- EuCuOSe (P4/nmm), (100) surface, ending in EuCuOSe over EuCuOSe: r²SCAN workfunction 4.5 eV
- CH₂N₆O₂ (#2): r2SCAN+rVV10 elastic tensor component C45 -1.3 GPa, elastic tensor component C46 1.2 GPa, elastic tensor component C56 -0.7 GPa